Computed values

Crystal & Space group & Method & Result \\
\hline
orthorhombic Ba-Tl compound BaTl2 & Imma & DFT-PBEsol & unit cell volume (12 atoms) 395.2 Å³; volume per atom 32.93 Å³ \\
zinc-blende ZnS & - & WC & unit cell volume (8 atoms) 153.6 Å³ \\
rhombohedral W-Fe compound W6Fe7 & R-3m & r2SCAN+rVV10 & unit cell volume (hexagonal axes, Z = 3) 510.9 Å³; volume per atom 13.10 Å³ \\
triclinic silver telluride Ag13Te & P-1 & r2SCAN+rVV10 & unit cell volume (28 atoms) 518.0 Å³ \\
MgMnGeO4 & Pnma & r2SCAN+U & unit cell volume 325.6 Å³; number of formula units Z 4 \\
monoclinic potassium iron gallium oxide K3Fe2GaO6 & P2_1 & DFT-r2SCAN & unit cell volume 753.6 Å³; number of formula units Z 4; volume per atom 15.70 Å³ \\
orthorhombic Ba-Cd-Pt-In compound BaCdPt2In & F222 & DFT-r2SCAN & unit cell volume 480.0 Å³; number of atoms in the cell 20 \\
orthorhombic Hf-Ni-Bi compound HfNiBi & Pmma & r2SCAN+rVV10 & unit cell volume 130.8 Å³; number of formula units Z 2; volume per atom 21.80 Å³ \\